Calculated properties

## PdAg2 (space group C2/m, monoclinic)
DFT-r2SCAN results
resistivity rise at 300 K: 0.35 % per K
resistivity at 77 K: 0.35 μΩ cm
resistivity of 8nm wire along best of three axes at 300 K: 8.2 μΩ cm
current weighted mean free path at 300 K: 56 nm
Drude lifetime at 300 K: 53 fs
electronic thermal conductivity by Wiedemann Franz at 300 K: 360 W/(m K)

## Nb5Pd4P4 (space group I4/m, tetragonal)
DFT-r2SCAN results
resistivity rise at 300 K: 0.37 % per K
resistivity at 77 K: 10 μΩ cm
resistivity of 8nm wire along best of three axes at 300 K: 96 μΩ cm
current weighted mean free path at 300 K: 3.7 nm
Drude lifetime at 300 K: 10 fs
electronic thermal conductivity by Wiedemann Franz at 300 K: 10 W/(m K)

## gamma-SrRh2As2
DFT-r2SCAN results
resistivity rise at 300 K: 0.35 % per K
resistivity at 77 K: 10 μΩ cm
resistivity of 8nm wire along best of three axes at 300 K: 64 μΩ cm
current weighted mean free path at 300 K: 3.2 nm
Drude lifetime at 300 K: 5.6 fs
electronic thermal conductivity by Wiedemann Franz at 300 K: 14 W/(m K)

## Y2CoAl4Ge2 (space group I4/mmm, tetragonal)
DFT-r2SCAN results
resistivity rise at 300 K: 0.37 % per K
resistivity at 77 K: 2.7 μΩ cm
resistivity of 8nm wire along best of three axes at 300 K: 33 μΩ cm
current weighted mean free path at 300 K: 15 nm
Drude lifetime at 300 K: 25 fs
electronic thermal conductivity by Wiedemann Franz at 300 K: 35 W/(m K)

## HfZr2N3 (space group P-3m1, trigonal)
PBEsol + SOC results
resistivity rise at 300 K: 0.43 % per K
resistivity at 77 K: 1.2 μΩ cm
resistivity of 8nm wire along best of three axes at 300 K: 21 μΩ cm
current weighted mean free path at 300 K: 6.1 nm
Drude lifetime at 300 K: 5.8 fs
electronic thermal conductivity by Wiedemann Franz at 300 K: 60 W/(m K)

## LaPtAuGa2 (space group P4/nmm, tetragonal)
DFT-r2SCAN results
resistivity rise at 300 K: 0.34 % per K
resistivity at 77 K: 9.1 μΩ cm
resistivity of 8nm wire along best of three axes at 300 K: 41 μΩ cm
current weighted mean free path at 300 K: 3.5 nm
Drude lifetime at 300 K: 5.6 fs
electronic thermal conductivity by Wiedemann Franz at 300 K: 18 W/(m K)

## Zr3Ni4Ge4 (space group Immm, orthorhombic)
DFT-r2SCAN results
resistivity rise at 300 K: 0.37 % per K
resistivity at 77 K: 6.5 μΩ cm
resistivity of 8nm wire along best of three axes at 300 K: 60 μΩ cm
current weighted mean free path at 300 K: 16 nm
Drude lifetime at 300 K: 33 fs
electronic thermal conductivity by Wiedemann Franz at 300 K: 16 W/(m K)

## ordered Mg0.5Zn0.5Ag (space group Fm-3m, cubic)
DFT-r2SCAN results
resistivity rise at 300 K: 0.35 % per K
resistivity at 77 K: 0.97 μΩ cm
resistivity of 8nm wire along best of three axes at 300 K: 15 μΩ cm
current weighted mean free path at 300 K: 19 nm
Drude lifetime at 300 K: 13 fs
electronic thermal conductivity by Wiedemann Franz at 300 K: 150 W/(m K)

## MoP (space group P-6m2)
DFT-r2SCAN results
resistivity rise at 300 K: 0.41 % per K
resistivity at 77 K: 0.96 μΩ cm
resistivity of 8nm wire along best of three axes at 300 K: 17 μΩ cm
current weighted mean free path at 300 K: 11 nm
Drude lifetime at 300 K: 14 fs
electronic thermal conductivity by Wiedemann Franz at 300 K: 66 W/(m K)

## tetragonal Nb5Ge3
DFT-r2SCAN results
resistivity rise at 300 K: 0.37 % per K
resistivity at 77 K: 4.5 μΩ cm
resistivity of 8nm wire along best of three axes at 300 K: 51 μΩ cm
current weighted mean free path at 300 K: 5.5 nm
Drude lifetime at 300 K: 10 fs
electronic thermal conductivity by Wiedemann Franz at 300 K: 21 W/(m K)

## TaRu3 (space group Pm-3m, cubic)
DFT-r2SCAN results
resistivity rise at 300 K: 0.36 % per K
resistivity at 77 K: 2.0 μΩ cm
resistivity of 8nm wire along best of three axes at 300 K: 19 μΩ cm
current weighted mean free path at 300 K: 5.0 nm
Drude lifetime at 300 K: 6.0 fs
electronic thermal conductivity by Wiedemann Franz at 300 K: 57 W/(m K)

## La2RhN3 (space group Immm, orthorhombic)
DFT-r2SCAN results
resistivity rise at 300 K: 0.44 % per K
resistivity at 77 K: 1.7 μΩ cm
resistivity of 8nm wire along best of three axes at 300 K: 8.9 μΩ cm
current weighted mean free path at 300 K: 11 nm
Drude lifetime at 300 K: 19 fs
electronic thermal conductivity by Wiedemann Franz at 300 K: 41 W/(m K)

## D019 ZrNi3
DFT-r2SCAN results
resistivity rise at 300 K: 0.38 % per K
resistivity at 77 K: 2.7 μΩ cm
current weighted mean free path at 300 K: 41 nm
Drude lifetime at 300 K: 39 fs
electronic thermal conductivity by Wiedemann Franz at 300 K: 34 W/(m K)
plasma energy: 2.4 eV

## Y2PdPt3Al2 (space group P3m1)
PBEsol + SOC results
resistivity rise at 300 K: 0.36 % per K
resistivity at 77 K: 3.8 μΩ cm
resistivity of 8nm wire along best of three axes at 300 K: 32 μΩ cm
current weighted mean free path at 300 K: 7.7 nm
Drude lifetime at 300 K: 12 fs
electronic thermal conductivity by Wiedemann Franz at 300 K: 33 W/(m K)

## FeCoAl12 (space group Amm2)
DFT-r2SCAN results
resistivity rise at 300 K: 0.39 % per K
resistivity at 77 K: 4.4 μΩ cm
resistivity of 8nm wire along best of three axes at 300 K: 42 μΩ cm
current weighted mean free path at 300 K: 6.3 nm
Drude lifetime at 300 K: 11 fs
electronic thermal conductivity by Wiedemann Franz at 300 K: 21 W/(m K)

## TmPd2Sn (space group Fm-3m)
DFT-r2SCAN results
resistivity rise at 300 K: 0.34 % per K
resistivity at 77 K: 12 μΩ cm
resistivity of 8nm wire along best of three axes at 300 K: 71 μΩ cm
current weighted mean free path at 300 K: 3.5 nm
Drude lifetime at 300 K: 4.2 fs
electronic thermal conductivity by Wiedemann Franz at 300 K: 14 W/(m K)

## ScIr3B (space group Pm-3m, cubic)
PBEsol + SOC results
resistivity rise at 300 K: 0.35 % per K
resistivity at 77 K: 5.4 μΩ cm
resistivity of 8nm wire along best of three axes at 300 K: 46 μΩ cm
current weighted mean free path at 300 K: 5.2 nm
Drude lifetime at 300 K: 11 fs
electronic thermal conductivity by Wiedemann Franz at 300 K: 26 W/(m K)

## AlB2 (space group P6/mmm, hexagonal)
DFT-r2SCAN results
resistivity rise at 300 K: 0.55 % per K
resistivity at 77 K: 0.12 μΩ cm
resistivity of 8nm wire along best of three axes at 300 K: 13 μΩ cm
current weighted mean free path at 300 K: 27 nm
Drude lifetime at 300 K: 15 fs
electronic thermal conductivity by Wiedemann Franz at 300 K: 180 W/(m K)

## Hf4BiAsP2 (space group P-6m2)
DFT-r2SCAN results
resistivity rise at 300 K: 0.36 % per K
resistivity at 77 K: 6.1 μΩ cm
resistivity of 8nm wire along best of three axes at 300 K: 64 μΩ cm
current weighted mean free path at 300 K: 13 nm
Drude lifetime at 300 K: 22 fs
electronic thermal conductivity by Wiedemann Franz at 300 K: 21 W/(m K)

## cubic Laves phase LuAl2
DFT-r2SCAN results
resistivity rise at 300 K: 0.38 % per K
resistivity at 77 K: 2.7 μΩ cm
resistivity of 8nm wire along best of three axes at 300 K: 38 μΩ cm
current weighted mean free path at 300 K: 7.9 nm
Drude lifetime at 300 K: 12 fs
electronic thermal conductivity by Wiedemann Franz at 300 K: 35 W/(m K)

## La3Pd3Ge (space group Imm2, orthorhombic)
DFT-r2SCAN results
resistivity rise at 300 K: 0.34 % per K
resistivity at 77 K: 16 μΩ cm
resistivity of 8nm wire along best of three axes at 300 K: 79 μΩ cm
current weighted mean free path at 300 K: 4.0 nm
Drude lifetime at 300 K: 8.8 fs
electronic thermal conductivity by Wiedemann Franz at 300 K: 10 W/(m K)

## SrPd2SnSi (space group P4/nmm, tetragonal)
PBEsol + SOC results
resistivity rise at 300 K: 0.35 % per K
resistivity at 77 K: 6.2 μΩ cm
resistivity of 8nm wire along best of three axes at 300 K: 37 μΩ cm
current weighted mean free path at 300 K: 5.7 nm
Drude lifetime at 300 K: 7.3 fs
electronic thermal conductivity by Wiedemann Franz at 300 K: 24 W/(m K)